| formula | space group | method | result |
|---|---|---|---|
| LaBi3 | Cmcm | r²SCAN+rVV10 | mean Bader effective charge QB of La 1.39 e; mean Bader effective charge QB of Bi -0.46 e |
| Na2Mn2OSe2 | I4/mmm | r2SCAN | mean Bader effective charge QB of Na 0.85 e; mean Bader effective charge QB of Mn 1.25 e; mean Bader effective charge QB of O -1.43 e; mean Bader effective charge QB of Se -1.39 e |
| Dy3Ni6Ga2 | Im-3m | r2SCAN | mean Bader effective charge QB of Dy 1.30 e; mean Bader effective charge QB of Ni -0.54 e; mean Bader effective charge QB of Ga -0.30 e |
| Fr2WF6 | I4/mmm | r²SCAN+U | mean Bader effective charge QB of Fr 0.96 e; mean Bader effective charge QB of W 2.70 e; mean Bader effective charge QB of F -0.77 e |
| Mn2FeAl | Pmmm | r2SCAN | mean Bader effective charge QB of Mn -0.13 e; mean Bader effective charge QB of Fe -0.58 e; mean Bader effective charge QB of Al 0.84 e |
| Ni4SnAs3 | Imm2 | r2SCAN | mean Bader effective charge QB of Ni 0.02 e; mean Bader effective charge QB of Sn 0.59 e; mean Bader effective charge QB of As -0.22 e |
| KBiCd2F8 | Pmmm | r2SCAN | mean Bader effective charge QB of K 0.88 e; mean Bader effective charge QB of Bi 2.27 e; mean Bader effective charge QB of Cd 1.53 e; mean Bader effective charge QB of F -0.78 e |
| La5CuGa4 | P4/mmm | r2SCAN | mean Bader effective charge QB of La 1.20 e; mean Bader effective charge QB of Cu -1.13 e; mean Bader effective charge QB of Ga -1.21 e |
| HfTe2 (hafnium(IV) telluride) | P6_3mc | r²SCAN+rVV10 | mean Bader effective charge QB of Hf 1.82 e; mean Bader effective charge QB of Te -0.91 e |
| Ca3LaRhO6 | R-3c | r2SCAN | mean Bader effective charge QB of Ca 1.58 e; mean Bader effective charge QB of La 1.94 e; mean Bader effective charge QB of Rh 1.18 e; mean Bader effective charge QB of O -1.31 e |
| YSnGe | Cmcm | r2SCAN | mean Bader effective charge QB of Y 1.61 e; mean Bader effective charge QB of Sn -0.54 e; mean Bader effective charge QB of Ge -1.07 e |
| Ga2TeS2 | Cc | r2SCAN | mean Bader effective charge QB of Ga 1.11 e; mean Bader effective charge QB of Te -0.41 e; mean Bader effective charge QB of S -0.91 e |
| ScTiSnC | P-3m1 | r2SCAN | mean Bader effective charge QB of Sc 1.61 e; mean Bader effective charge QB of Ti 1.51 e; mean Bader effective charge QB of Sn -0.94 e; mean Bader effective charge QB of C -2.17 e |
| C11H11NO6 | P-1 | r²SCAN+rVV10 | mean Bader effective charge QB of C 0.33 e; mean Bader effective charge QB of H 0.18 e; mean Bader effective charge QB of O -0.99 e; mean Bader effective charge QB of N 0.35 e |
| KLuBeTe3 | Cmcm | r²SCAN+rVV10 | mean Bader effective charge QB of K 0.81 e; mean Bader effective charge QB of Lu 1.81 e; mean Bader effective charge QB of Be 1.53 e; mean Bader effective charge QB of Te -1.38 e |
| Y4ScMg3 | P4/mmm | r2SCAN | mean Bader effective charge QB of Y 0.86 e; mean Bader effective charge QB of Sc -0.69 e; mean Bader effective charge QB of Mg -0.91 e |